Simulation summary

| compound | space group | system | functional | atomic volume [Å³ per atom] |
|---|---|---|---|---|
| TiNb5 | Cmmm | at 5 GPa | HSE06 | 17 |
| MoAl2 | I4/mmm | - | HSE06 | 15 |
| rhombohedral RbBrF2 | R-3m, no. 166 | -2.25% biaxial strain in the (0001) plane | HSE06 | 27 |
| Mg2RuGa3 | R-3m | -3% biaxial strain in the (0001) plane | WC | 16 |
| trigonal Sn7Ge3PbSi | P3m1, no. 156 | - | vdW-DF3-opt2 | 32 |
| Na2PbSnCl6 | R3 | - | PBEsol | 28 |
| rhombohedral C5N4 | R3c, no. 161 | at 3 GPa | PBEsol+D3(BJ) | 11 |
| trigonal CsCaUI6 | P-31c, no. 163 | - | r²SCAN+U | 54 |
| FeCoIrPt | P42/mmc | - | r²SCAN | 13 |
| Hg3ZnTe4 | Amm2 | at 1 GPa | Stillinger-Weber (force field) | 32 |
| orthorhombic LiRhF4 | Cmmm, no. 65 | +1.2% uniaxial strain along [010] | r²SCAN | 11 |
| hexagonal NbVPd6 | P-6m2, no. 187 | - | PBEsol | 15 |